monoclinic Co2(AsO4)Cl in P21/m; r2SCAN+U; phonon contribution to the entropy (T = 50 K): 11.2 J/(mol K); phonon contribution to the entropy (T = 100 K): 45.6 J/(mol K); phonon contribution to the entropy (T = 200 K): 116.8 J/(mol K); phonon contribution to the entropy (T = 298 K): 173.6 J/(mol K); phonon contribution to the entropy (T = 600 K): 294.4 J/(mol K); phonon contribution to the entropy (T = 1000 K): 391.2 J/(mol K)
tetragonal Ba2ScHO3 in I4mm; DFT (r2SCAN); phonon contribution to the entropy (T = 50 K): 16.8 J/(mol K); phonon contribution to the entropy (T = 100 K): 53.2 J/(mol K); phonon contribution to the entropy (T = 200 K): 117.6 J/(mol K); phonon contribution to the entropy (T = 298 K): 168.7 J/(mol K); phonon contribution to the entropy (T = 600 K): 275.1 J/(mol K); phonon contribution to the entropy (T = 1000 K): 360.5 J/(mol K)
columbite cobalt niobate (CoNb2O6); r2SCAN+U; phonon contribution to the entropy (T = 50 K): 7.2 J/(mol K); phonon contribution to the entropy (T = 100 K): 34.2 J/(mol K); phonon contribution to the entropy (T = 200 K): 102.6 J/(mol K); phonon contribution to the entropy (T = 298 K): 162.9 J/(mol K); phonon contribution to the entropy (T = 600 K): 296.1 J/(mol K); phonon contribution to the entropy (T = 1000 K): 405.0 J/(mol K)
B2 iron monosilicide (FeSi); DFT (r2SCAN); phonon contribution to the entropy (T = 50 K): 0.6 J/(mol K); phonon contribution to the entropy (T = 100 K): 5.0 J/(mol K); phonon contribution to the entropy (T = 200 K): 21.2 J/(mol K); phonon contribution to the entropy (T = 298 K): 36.2 J/(mol K); phonon contribution to the entropy (T = 600 K): 67.6 J/(mol K); phonon contribution to the entropy (T = 1000 K): 92.2 J/(mol K); vs experimental value: FeSi (P213): standard entropy = 11 cal/(mol K) (298 K)
V3S in P42/nbc; DFT (r2SCAN); phonon contribution to the entropy (T = 50 K): 3.2 J/(mol K); phonon contribution to the entropy (T = 100 K): 18.4 J/(mol K); phonon contribution to the entropy (T = 200 K): 58.4 J/(mol K); phonon contribution to the entropy (T = 298 K): 90.8 J/(mol K); phonon contribution to the entropy (T = 600 K): 155.2 J/(mol K); phonon contribution to the entropy (T = 1000 K): 205.2 J/(mol K)
monoclinic Ba2CaCu3F14 (barium calcium copper fluoride) in C2/c; DFT (r2SCAN); phonon contribution to the entropy (T = 50 K): 44 J/(mol K); phonon contribution to the entropy (T = 100 K): 146 J/(mol K); phonon contribution to the entropy (T = 200 K): 352 J/(mol K); phonon contribution to the entropy (T = 298 K): 514 J/(mol K); phonon contribution to the entropy (T = 600 K): 834 J/(mol K); phonon contribution to the entropy (T = 1000 K): 1082 J/(mol K)
BaGe(AsO4)2 in C2/m; DFT (r2SCAN); phonon contribution to the entropy (T = 50 K): 22 J/(mol K); phonon contribution to the entropy (T = 100 K): 66 J/(mol K); phonon contribution to the entropy (T = 200 K): 157 J/(mol K); phonon contribution to the entropy (T = 298 K): 235 J/(mol K); phonon contribution to the entropy (T = 600 K): 407 J/(mol K); phonon contribution to the entropy (T = 1000 K): 550 J/(mol K)
Sr2BiRuO6 in P21/c; DFT (r2SCAN); phonon contribution to the entropy (T = 50 K): 27 J/(mol K); phonon contribution to the entropy (T = 100 K): 82 J/(mol K); phonon contribution to the entropy (T = 200 K): 183 J/(mol K); phonon contribution to the entropy (T = 298 K): 262 J/(mol K); phonon contribution to the entropy (T = 600 K): 421 J/(mol K); phonon contribution to the entropy (T = 1000 K): 545 J/(mol K)
CuAlCr4S8 in F-43m; DFT (r2SCAN); phonon contribution to the entropy (T = 50 K): 15 J/(mol K); phonon contribution to the entropy (T = 100 K): 74 J/(mol K); phonon contribution to the entropy (T = 200 K): 214 J/(mol K); phonon contribution to the entropy (T = 298 K): 326 J/(mol K); phonon contribution to the entropy (T = 600 K): 553 J/(mol K); phonon contribution to the entropy (T = 1000 K): 727 J/(mol K)
CeN in Fm-3m; DFT (r2SCAN); phonon contribution to the entropy (T = 50 K): 3.8 J/(mol K); phonon contribution to the entropy (T = 100 K): 15.4 J/(mol K); phonon contribution to the entropy (T = 200 K): 38.6 J/(mol K); phonon contribution to the entropy (T = 298 K): 56.0 J/(mol K); phonon contribution to the entropy (T = 600 K): 89.0 J/(mol K); phonon contribution to the entropy (T = 1000 K): 114.0 J/(mol K); vs experimental value: standard entropy = 44.4 J/(mol K) (298 K)
Zn2P2S7 in C2; DFT (r2SCAN); phonon contribution to the entropy (T = 50 K): 31 J/(mol K); phonon contribution to the entropy (T = 100 K): 94 J/(mol K); phonon contribution to the entropy (T = 200 K): 208 J/(mol K); phonon contribution to the entropy (T = 298 K): 295 J/(mol K); phonon contribution to the entropy (T = 600 K): 471 J/(mol K); phonon contribution to the entropy (T = 1000 K): 607 J/(mol K)
rhombohedral RbLaS2 (rubidium lanthanum sulfide) in R-3m; r2SCAN+rVV10; phonon contribution to the entropy (T = 50 K): 20.0 J/(mol K); phonon contribution to the entropy (T = 100 K): 56.4 J/(mol K); phonon contribution to the entropy (T = 200 K): 112.4 J/(mol K); phonon contribution to the entropy (T = 298 K): 149.6 J/(mol K); phonon contribution to the entropy (T = 600 K): 217.6 J/(mol K); phonon contribution to the entropy (T = 1000 K): 268.0 J/(mol K)
Sc3AlN2 in P63/mmc; DFT (r2SCAN); phonon contribution to the entropy (T = 50 K): 4.2 J/(mol K); phonon contribution to the entropy (T = 100 K): 21.6 J/(mol K); phonon contribution to the entropy (T = 200 K): 70.8 J/(mol K); phonon contribution to the entropy (T = 298 K): 114.6 J/(mol K); phonon contribution to the entropy (T = 600 K): 207.6 J/(mol K); phonon contribution to the entropy (T = 1000 K): 281.4 J/(mol K)
Bi(BF4)3 in P63/m; DFT (r2SCAN); phonon contribution to the entropy (T = 50 K): 45 J/(mol K); phonon contribution to the entropy (T = 100 K): 123 J/(mol K); phonon contribution to the entropy (T = 200 K): 251 J/(mol K); phonon contribution to the entropy (T = 298 K): 352 J/(mol K); phonon contribution to the entropy (T = 600 K): 574 J/(mol K); phonon contribution to the entropy (T = 1000 K): 762 J/(mol K)
B19 MoIr in Pmma; DFT (r2SCAN); phonon contribution to the entropy (T = 50 K): 4.0 J/(mol K); phonon contribution to the entropy (T = 100 K): 18.8 J/(mol K); phonon contribution to the entropy (T = 200 K): 45.8 J/(mol K); phonon contribution to the entropy (T = 298 K): 64.0 J/(mol K); phonon contribution to the entropy (T = 600 K): 97.8 J/(mol K); phonon contribution to the entropy (T = 1000 K): 123.0 J/(mol K)
tetragonal ordered ZnGe0.5Si0.5As2 in I-42m; DFT (r2SCAN); phonon contribution to the entropy (T = 50 K): 13.2 J/(mol K); phonon contribution to the entropy (T = 100 K): 40.8 J/(mol K); phonon contribution to the entropy (T = 200 K): 90.0 J/(mol K); phonon contribution to the entropy (T = 298 K): 125.2 J/(mol K); phonon contribution to the entropy (T = 600 K): 191.6 J/(mol K); phonon contribution to the entropy (T = 1000 K): 242.0 J/(mol K)
monoclinic CuNiV4O12 (copper nickel vanadium oxide) in C2; r2SCAN+U; phonon contribution to the entropy (T = 50 K): 29 J/(mol K); phonon contribution to the entropy (T = 100 K): 97 J/(mol K); phonon contribution to the entropy (T = 200 K): 241 J/(mol K); phonon contribution to the entropy (T = 298 K): 358 J/(mol K); phonon contribution to the entropy (T = 600 K): 617 J/(mol K); phonon contribution to the entropy (T = 1000 K): 833 J/(mol K)
orthorhombic ordered CaTe0.8S0.2 in Immm; r2SCAN+rVV10; phonon contribution to the entropy (T = 50 K): 9.8 J/(mol K); phonon contribution to the entropy (T = 100 K): 28.8 J/(mol K); phonon contribution to the entropy (T = 200 K): 57.6 J/(mol K); phonon contribution to the entropy (T = 298 K): 76.4 J/(mol K); phonon contribution to the entropy (T = 600 K): 110.4 J/(mol K); phonon contribution to the entropy (T = 1000 K): 135.8 J/(mol K)
AlCmO3 in R-3c; DFT (r2SCAN); phonon contribution to the entropy (T = 50 K): 0.23 k_B per atom; phonon contribution to the entropy (T = 100 K): 0.65 k_B per atom; phonon contribution to the entropy (T = 200 K): 1.54 k_B per atom; phonon contribution to the entropy (T = 298 K): 2.33 k_B per atom; phonon contribution to the entropy (T = 600 K): 4.10 k_B per atom; phonon contribution to the entropy (T = 1000 K): 5.56 k_B per atom
orthorhombic CuRhSnSe4 (copper rhodium tin selenide) in Imma; DFT (r2SCAN); phonon contribution to the entropy (T = 50 K): 25.2 J/(mol K); phonon contribution to the entropy (T = 100 K): 82.6 J/(mol K); phonon contribution to the entropy (T = 200 K): 177.8 J/(mol K); phonon contribution to the entropy (T = 298 K): 242.2 J/(mol K); phonon contribution to the entropy (T = 600 K): 360.5 J/(mol K); phonon contribution to the entropy (T = 1000 K): 449.4 J/(mol K)
monoclinic KBaB5O9 in P21/c; DFT (r2SCAN); phonon contribution to the entropy (T = 50 K): 21 J/(mol K); phonon contribution to the entropy (T = 100 K): 67 J/(mol K); phonon contribution to the entropy (T = 200 K): 157 J/(mol K); phonon contribution to the entropy (T = 298 K): 235 J/(mol K); phonon contribution to the entropy (T = 600 K): 427 J/(mol K); phonon contribution to the entropy (T = 1000 K): 605 J/(mol K)
trigonal ThCu2P2 (thorium copper phosphide) in P-3m1; DFT (r2SCAN); phonon contribution to the entropy (T = 50 K): 17.5 J/(mol K); phonon contribution to the entropy (T = 100 K): 55.5 J/(mol K); phonon contribution to the entropy (T = 200 K): 119.0 J/(mol K); phonon contribution to the entropy (T = 298 K): 163.5 J/(mol K); phonon contribution to the entropy (T = 600 K): 247.0 J/(mol K); phonon contribution to the entropy (T = 1000 K): 310.0 J/(mol K)
triclinic CuMn2(PO4)3 in P-1; r2SCAN+U; phonon contribution to the entropy (T = 50 K): 20 J/(mol K); phonon contribution to the entropy (T = 100 K): 70 J/(mol K); phonon contribution to the entropy (T = 200 K): 187 J/(mol K); phonon contribution to the entropy (T = 298 K): 290 J/(mol K); phonon contribution to the entropy (T = 600 K): 531 J/(mol K); phonon contribution to the entropy (T = 1000 K): 740 J/(mol K)
tetragonal Rb2CdCl2F2 in I4/mmm; r2SCAN+rVV10; phonon contribution to the entropy (T = 50 K): 36.4 J/(mol K); phonon contribution to the entropy (T = 100 K): 103.6 J/(mol K); phonon contribution to the entropy (T = 200 K): 201.6 J/(mol K); phonon contribution to the entropy (T = 298 K): 266.0 J/(mol K); phonon contribution to the entropy (T = 600 K): 385.0 J/(mol K); phonon contribution to the entropy (T = 1000 K): 473.2 J/(mol K)
double perovskite LiLa2ReO6; DFT (r2SCAN); phonon contribution to the entropy (T = 50 K): 19 J/(mol K); phonon contribution to the entropy (T = 100 K): 63 J/(mol K); phonon contribution to the entropy (T = 200 K): 152 J/(mol K); phonon contribution to the entropy (T = 298 K): 225 J/(mol K); phonon contribution to the entropy (T = 600 K): 380 J/(mol K); phonon contribution to the entropy (T = 1000 K): 502 J/(mol K)
orthorhombic ordered Ba1.5Ca0.5Sn in Ibam; DFT (r2SCAN); phonon contribution to the entropy (T = 50 K): 34.2 J/(mol K); phonon contribution to the entropy (T = 100 K): 73.5 J/(mol K); phonon contribution to the entropy (T = 200 K): 121.5 J/(mol K); phonon contribution to the entropy (T = 298 K): 150.6 J/(mol K); phonon contribution to the entropy (T = 600 K): 202.5 J/(mol K); phonon contribution to the entropy (T = 1000 K): 240.6 J/(mol K)
tetragonal Mg2MoO4 (magnesium molybdenum oxide) in P4122; r2SCAN+U; phonon contribution to the entropy (T = 50 K): 3.5 J/(mol K); phonon contribution to the entropy (T = 100 K): 18.2 J/(mol K); phonon contribution to the entropy (T = 200 K): 63.7 J/(mol K); phonon contribution to the entropy (T = 298 K): 109.2 J/(mol K); phonon contribution to the entropy (T = 600 K): 212.1 J/(mol K); phonon contribution to the entropy (T = 1000 K): 296.8 J/(mol K)
LaPdGe2 in Cmcm; DFT (r2SCAN); phonon contribution to the entropy (T = 50 K): 20.4 J/(mol K); phonon contribution to the entropy (T = 100 K): 60.4 J/(mol K); phonon contribution to the entropy (T = 200 K): 118.4 J/(mol K); phonon contribution to the entropy (T = 298 K): 156.0 J/(mol K); phonon contribution to the entropy (T = 600 K): 224.4 J/(mol K); phonon contribution to the entropy (T = 1000 K): 275.2 J/(mol K)
triclinic NbV2O6 (niobium vanadium oxide) in P1; r2SCAN+U; phonon contribution to the entropy (T = 50 K): 5.4 J/(mol K); phonon contribution to the entropy (T = 100 K): 27.0 J/(mol K); phonon contribution to the entropy (T = 200 K): 89.1 J/(mol K); phonon contribution to the entropy (T = 298 K): 147.6 J/(mol K); phonon contribution to the entropy (T = 600 K): 279.0 J/(mol K); phonon contribution to the entropy (T = 1000 K): 387.0 J/(mol K)
rhombohedral Ba6Y2W3O18 (barium yttrium tungsten oxide) in R-3m; DFT (r2SCAN); phonon contribution to the entropy (T = 50 K): 75 J/(mol K); phonon contribution to the entropy (T = 100 K): 238 J/(mol K); phonon contribution to the entropy (T = 200 K): 522 J/(mol K); phonon contribution to the entropy (T = 298 K): 740 J/(mol K); phonon contribution to the entropy (T = 600 K): 1189 J/(mol K); phonon contribution to the entropy (T = 1000 K): 1543 J/(mol K)
tetragonal AgCuIn2Se4 (silver copper indium selenide) in I-42m; r2SCAN+rVV10; phonon contribution to the entropy (T = 50 K): 64.0 J/(mol K); phonon contribution to the entropy (T = 100 K): 143.2 J/(mol K); phonon contribution to the entropy (T = 200 K): 259.2 J/(mol K); phonon contribution to the entropy (T = 298 K): 333.6 J/(mol K); phonon contribution to the entropy (T = 600 K): 470.4 J/(mol K); phonon contribution to the entropy (T = 1000 K): 571.2 J/(mol K)
orthorhombic Ba2Sr2Fe4O11 (barium strontium iron oxide) in Cmmm; r2SCAN+U; phonon contribution to the entropy (T = 50 K): 23 J/(mol K); phonon contribution to the entropy (T = 100 K): 103 J/(mol K); phonon contribution to the entropy (T = 200 K): 283 J/(mol K); phonon contribution to the entropy (T = 298 K): 431 J/(mol K); phonon contribution to the entropy (T = 600 K): 733 J/(mol K); phonon contribution to the entropy (T = 1000 K): 967 J/(mol K)